MoS$_{2}$Se$_{2}$Te$_{2}$W$_{2}$ (P3m1)
functional: r2SCAN+rVV10
computed band-gap energy: 0.0 eV

layered lithium chromite, under uniaxial strain of +0.8% in the [0001] direction
functional: DFT-r2SCAN
remark: not the ground state
effective mass of electrons: 1.18 m₀

Y<sub>6</sub>MnBr<sub>10</sub> (P-1)
functional: r2SCAN+rVV10
Néel temperature T$_{N}$: 2.7 K
mean-field transition temperature T$_{MF}$: 9.9 K
Weiss constant θ: -9.9 K
width of the magnon spectrum: 1.7 meV

C8H18Cl3FeN2O6 (C2)
functional: r2SCAN+U+rVV10 shifted to the HSE06 gap
principal index of refraction at λ = 589 nm with vibration direction 31° from c: 1.62
589 nm refractive index along an indicatrix axis inclined at 50° to a: 1.73
n$_{b}$(589 nm): 1.78

RuSnY$_{2}$ (P4/mmm)
functional: DFT-r2SCAN
absorption cross section per unit volume of a small sphere in water from 400 to 700 nm: 14 μm²/μm³
absorption cross section per unit volume of a small sphere in water from 700 to 1350 nm: 5.1 μm²/μm³

Bi$_{2}$OSe$_{2}$ (Cmc2$_{1}$)
functional: r2SCAN and r2SCAN+rVV10
remark: signs depend on the cell's orientation
electronic contribution to the Pockels coefficient r$_{33}$: -4.24 pm/V
electronic contribution to the Pockels coefficient r$_{51}$: 0.93 pm/V
electronic contribution to the Pockels coefficient r$_{23}$: 0.59 pm/V
electronic contribution to the Pockels coefficient r$_{42}$: 0.67 pm/V
electronic contribution to the Pockels coefficient r$_{13}$: 0.71 pm/V

Cs$_{2}$HgS$_{8}$Sn$_{3}$ (P2$_{1}$2$_{1}$2$_{1}$)
functional: BLYP
remark: it relaxed far from the starting structure
ΔE$_{f}$: -0.6 eV atom⁻¹

Ca$_{2}$IrSr (Cmcm)
functional: DFT-r2SCAN
elastic constant C$_{11}$: 64.1 GPa
elastic constant C$_{12}$: 27.5 GPa
elastic constant C$_{13}$: 29.6 GPa
elastic constant C$_{22}$: 25.0 GPa
elastic constant C$_{23}$: 16.2 GPa
elastic constant C$_{33}$: 56.0 GPa

MoO$_{6}$Sr$_{2}$Ti (C2/m)
functional: r2SCAN+U
ΔE$_{f}$: -3.0 eV atom⁻¹

PdSe$_{2}$ monolayer in contact with Zn(0001)
functional: r2SCAN+rVV10
unrelaxed separation energy per unit area: 0.495 J/m^2
height of the monolayer above the substrate surface: 2.84 Å
work function Φ of the contact: 4.33 eV
sheet-induced vacuum level shift: 0.212 eV

Ba$_{2}$In$_{2}$MgP$_{4}$ (C2/m)
functional: r2SCAN+rVV10
effective mass of electrons: 0.42 m₀

scandium orthoaluminate (Pmn2$_{1}$)
functional: DFT-PBEsol
lowest optical phonon frequency at Γ (imaginary shown as negative): -69.44 cm^-1
one-third of the trace of the high-frequency dielectric tensor: 2.853
zero-frequency electronic refractive index (directional average): 1.689

Cl$_{8}$Cu$_{2}$TeTl (P-1)
functional: r2SCAN+rVV10 shifted to the HSE06 gap
static index of refraction (electronic only): 2.71
high-frequency relative permittivity: 7.35
index of refraction n for 589 nm light: 2.50
Δn(λ → ∞): 1.094
birefringence at 589 nm: 0.530
threshold energy for direct absorption of 1 per micrometer: 0.76 eV

GdO$_{6}$OsSr$_{2}$ (P2$_{1}$/c)
functional: DFT-HSE06
computed band-gap energy: 2.1 eV

Bi$_{2}$Ca$_{2}$Cu$_{3}$O$_{10}$Sr$_{2}$ (I4/mmm)
functional: r2SCAN+U
maximum local spin magnetic moment μ$_{spin}$ within a sphere: 0.52 Bohr magnetons

Ca$_{3}$Al$_{2}$(SO$_{4}$)(OH)$_{2}$F$_{8}$·2H$_{2}$O (C2/c)
functional: DFT-r2SCAN
first-order pressure coefficient of the electronic gap: 107 meV/GPa
computed dE_g/d ln V: -6.94 eV
computed hydrostatic deformation potential of the lowest direct gap (dE/d ln V): -7.00 eV
bulk modulus B: 65.0 GPa

a-Si$_{0.89}$B$_{0.06}$Ca$_{0.05}$O$_{0.459}$N$_{0.974}$
functional: r2SCAN+rVV10
remark: a learned potential made the glass
longitudinal acoustic velocity: 8.70 km s⁻¹
S-wave velocity: 4.97 km s⁻¹

gamma-indium(II) selenide (R3m)
functional: r2SCAN+rVV10
vibrational free energy F$_{vib}$ at T = 50 K: 23 meV/atom
vibrational free energy F$_{vib}$ at T = 100 K: 16 meV/atom
vibrational free energy F$_{vib}$ at T = 200 K: -10 meV/atom
vibrational free energy F$_{vib}$ at T = 298 K: -48 meV/atom
vibrational free energy F$_{vib}$ at T = 600 K: -208 meV/atom
vibrational free energy F$_{vib}$ at T = 1000 K: -479 meV/atom

K<sub>2</sub>NaAlBi<sub>2</sub> (Ibam)
functional: DFT-HSE06
computed smallest direct gap: 1.10 eV
computed E$_{g}$^SOC: 0.52 eV
computed minimum vertical band gap in the presence of SOC: 0.52 eV

ErHg$_{2}$ (P6/mmm)
functional: DFT-r2SCAN
total moment (4f moments not included): 0.20 μB per formula unit
magnetization μ₀M without 4f moments: 0.033 T
Fermi-level spin polarization in percent (4f moments excluded): 19

cubic HfN(100) contact on rhombohedral CuAlO$_{2}$(01-12)
functional: r2SCAN+rVV10 with HSE06 band edges
remark: this method failed a lab check: a barrier's change between two metals on one substrate
n-type Schottky barrier: 0.885 eV
p-type Schottky barrier: 2.61 eV

Mn$_{3}$SbTe$_{3}$ (P6$_{3}$/m)
functional: r2SCAN+rVV10
logarithmic derivative of the magnetic moment with respect to volume: 0.47

NaClO3 (P213)
functional: optB86b-vdW
shear modulus (isotropic average): 15.8 GPa
E (polycrystalline average): 40.3 GPa
effective isotropic Poisson ratio: 0.276
C$_{11}$: 58.1 GPa
C$_{12}$: 15.9 GPa
C$_{13}$: 15.9 GPa
experimental value: shear modulus = 13.8 GPa (cubic, 298 K, Hill average of single-crystal constants, ultrasonic pulse), Poisson's ratio = 0.277 (cubic, 298 K, Hill average of single-crystal constants, resonance), C11 = 49.9 GPa (single crystal, 293 K, ultrasonic), C12 = 14.1 GPa (single crystal, 293 K, ultrasonic)

P2-type sodium cobalt oxide
functional: DFT-HSE06
high-frequency relative permittivity: 4.51
refractive index n: 2.12
birefringence: 0.533
below-bandgap Fresnel reflectance: 0.129
electronic polarisability: 4.81 Å³ per formula unit

C$_{17}$H$_{23}$Cl$_{2}$N$_{3}$O$_{2}$Zn (P1)
functional: r2SCAN+rVV10
2p orbital population per C atom (occupied states): 2.8
occupied C 2p band center relative to the valence band maximum: -4.51 eV
2p orbital population per O atom (occupied states): 4.3
occupied O 2p band center relative to the valence band maximum: -4.63 eV
3p orbital population per Cl atom (occupied states): 5.7
occupied Cl 3p band center relative to the valence band maximum: -0.73 eV

rhombohedral cesium trichlorogermanate (R3m)
functional: DFT-r2SCAN
Kurtz–Perry effective second-harmonic generation coefficient d$_{KP}$: 7.54 pm/V
maximum second-order NLO coefficient d for co-polarized fundamental and SH waves: 12.6 pm/V
Miller's delta: 0.303 pm/V

C16H16N4OS (P-1)
functional: r2SCAN+rVV10 shifted to the HSE06 gap
threshold energy for direct absorption of 1 per micrometer: 3.30 eV
computed absorption threshold measured from the band-gap energy: 0.12 eV
threshold energy for direct absorption of 10 per micrometer: 3.35 eV
direct absorption coefficient at 589 nm: 0.00 per μm
ideal solar conversion efficiency of a 0.5 micron thick PV cell without phonon-assisted absorption: 2.3 %

BeZn4SeTe4 (Imm2), +0.75% biaxial strain in the (001) plane
functional: DFT-r2SCAN
a-axis length: 4.223 Å
b: 21.25 Å
unit-cell edge length c: 5.859 Å
D$_{calc}$: 5.432 g/cc
mean nearest-neighbour distance: 2.517 Å
d$_{min}$(Te–first shell): 2.456 Å

SrZnAl2S5 (P212121)
functional: DFT-r2SCAN
ΔE$_{f}$: -1.4 eV atom⁻¹

CsCl-type MgTl
functional: DFT-r2SCAN
interband contribution to ε$_{2}$ at 0.5 eV: 132
interband contribution to ε$_{2}$ at 0.75 eV: 30
interband contribution to ε$_{2}$ at 1 eV: 11
interband contribution to ε$_{2}$ at 1.25 eV: 5.3
interband contribution to ε$_{2}$ at 1.5 eV: 3.0
interband contribution to ε$_{2}$ at 2 eV: 1.2

a-O$_{66.67}$Zr$_{33.33}$, B-on-Zr substitution, mean across sites
functional: DFT-HSE06
remark: this method failed its lab check; a learned potential made the glass; the carrier often lies away from the defect
(-1/0) thermodynamic transition level above the valence band edge: 1.16 eV
(-1/0) thermodynamic transition level below the conduction band edge: 4.05 eV

ordered Zn$_{2}$PI$_{0.5}$Br$_{0.5}$ (I-4)
functional: DFT-r2SCAN
lowest optical phonon frequency at Γ (imaginary shown as negative): 35.03 cm^-1
one-third of the trace of the high-frequency dielectric tensor: 6.146
zero-frequency electronic refractive index (directional average): 2.479
signed birefringence (n$_{ε}$ − n$_{ω}$): 0.003